Within DFT (r2SCAN), Sr₂Cu₂Al₃ in C2/m is found to have a volume of 21.7 Å³/atom.

Ba4Re6O19 in I23 was studied in DFT (r2SCAN), where its volume equals 14.3 Å³/atom.

ordered HgSe₀.₈Te₀.₂ in R3m was studied in AM05, where its volume equals 31.3 Å³/atom.

Ta2CN in Amm2 was studied in PET-OMat-S (machine-learned potential), where its volume equals 11.9 Å³/atom.

Within r²SCAN+rVV10, BC₂N in P6̄m2 is found to have a volume of 8.7 Å³/atom.

ZrTa2C2 in Immm was studied in hybrid DFT (HSE06), where its volume equals 13.8 Å³/atom.

Within DFT (r2SCAN), Y₂Pt in Pnma is found to have a volume of 25.2 Å³/atom.

KBa₂Zn₃F₁₂ in R3̄m was studied in DFT (r2SCAN), where its volume equals 14.6 Å³/atom.

Within r²SCAN+rVV10, Ba4PdPtBr2 in P2/m is found to have a volume of 35.6 Å³/atom.

Within r²SCAN+rVV10, Y₃GaTe₂ in Immm is found to have a volume of 28.0 Å³/atom.

Within DFT (r2SCAN), CsCl-type rhodium aluminide is found to have a volume of 13.2 Å³/atom.

Within hybrid DFT (HSE06), Al6N2P2SbAs in P1 is found to have a volume of 17.8 Å³/atom.